DFT results

Crystal & Symmetry & System & Theory & Remark & Result \\
\hline
Ge$_4$Ti$_5$ & P4$_1$2$_1$2, #92 & - & DFT (r2SCAN) & - & electron occupation of the 3d subshell per titanium atom 3.0; occupied Ti 3d band centre relative to E$_F$ -1.64 eV; electron occupation of the 4s subshell per germanium atom 1.4; occupied Ge 4s band centre relative to E$_F$ -9.14 eV; electron occupation of the 4p subshell per germanium atom 3.1; occupied Ge 4p band centre relative to E$_F$ -3.16 eV \\
C$_{26}$H$_{30}$O$_{19}$ & C2, #5 & - & r²SCAN+rVV10 & - & m$_h$* (∥ b) 11 mₑ; effective mass of holes in the a direction 17 mₑ \\
Na4Bi3MnSe8 & R-3m & - & r²SCAN+rVV10 & - & ρλ along the worst axis 226 ×10⁻¹⁶ Ω m²; spin polarisation of the current 100 % \\
crystalline Zn in contact with a-Al$_2$O$_3$, with 2 interfacial O atoms per nm² & - & - & r²SCAN with HSE06 band edges & a learned potential made the glass; doubtful & hole injection barrier 4.212 eV \\
BeSiP2 & C222 & - & GW (G₀W₀@r²SCAN) & - & calculated band gap 2.07 eV \\
Ag$_2$SSe$_2$Te & Cc, #9 & - & HSE06 with spin–orbit coupling & - & intrinsic carrier conc. (T = 600 K) 5.5e+14 per cm³; intrinsic carrier conc. (T = 900 K) 7.8e+16 per cm³ \\
CrN$_3$Sr$_2$ & P$\bar{1}$, #2 & P at the N position, 2i site at (0.13, 0.35, 0.74), under the growth conditions most favorable for the defect & r²SCAN with HSE06 band edges & - & formation energy E$_f$ of the defect with charge 0 for a Fermi level at the top of the valence band 1.47 eV; formation energy E$_f$ of the defect with charge -1 for a Fermi level at the top of the valence band 2.96 eV \\
CsGdSe$_2$ & R$\bar{3}$m, #166 & - & DFT (r2SCAN) & - & hole effective mass m$_h$* harmonically averaged over directions 0.431 mₑ; largest on-site spin moment 6.772 Bohr magnetons \\
CdCu$_2$SSiTe$_3$ & Cm, #8 & - & r²SCANh & - & static k value 10.9 \\
O$_8$P$_2$SrVZn & P$\bar{1}$, #2 & - & r²SCAN+U & - & G-modulus 44.9 GPa; Young's modulus 115 GPa; Poisson coefficient 0.29; ρ$_{calc}$ 4.16 g/cm^3; bulk modulus B 86.7 GPa; universal anisotropy index A^U 0.66 \\
GaInS$_4$Zn & I$\bar{4}$, #82 & - & hybrid DFT (HSE06) & - & lowest optical phonon frequency at Γ (imaginary shown as negative) 92.78 cm-1 \\
Ag$_2$BaGe$_2$ & I4/mmm, #139 & - & DFT (r2SCAN) & - & plasma frequency ω$_p$ 5.16 eV; rms electron group velocity at E$_F$ 8.17 ×10⁵ m/s; ρ$_{0λ}$ product 15.4 ×10⁻¹⁶ Ω m²; smallest intraband plasma frequency 4.63 eV; maximum Drude plasma frequency 6.07 eV; ρλ along the most favorable axis 11.6 ×10⁻¹⁶ Ω m² \\
C$_2$GaMn$_4$Sn & P$\bar{6}$m2, #187 & - & DFT (r2SCAN) & - & total magnetic moment per atom 0.00 μB per atom \\
Co$_5$Ga$_6$Mn & Immm, #71 & (001) surface plane, film thickness 6.0 Å & r²SCAN+rVV10 & doubtful: it includes the strain energy of another functional's geometry & surface formation energy 1.68 J m⁻² \\
BaMg2Ga2 & I4/mmm & - & DFT (r2SCAN) & - & partial DOS of Ba 5d states at E$_F$ per eV and Ba atom 0.52; partial DOS of Ga 4s states at E$_F$ per eV and Ga atom 0.035; partial DOS of Ga 4p states at E$_F$ per eV and Ga atom 0.68 \\
BaO$_4$ & P2$_1$/c, #14 & - & r²SCAN shifted to the HSE06 gap & - & long-wavelength index of refraction 1.73; ion-clamped dielectric constant 2.99; RI at 589 nm 1.92; long-wavelength refractive-index anisotropy 0.255; birefringence value (Δn) at λ = 589 nm 0.329; energy at which direct absorption first reaches 1 per micrometre 2.35 eV \\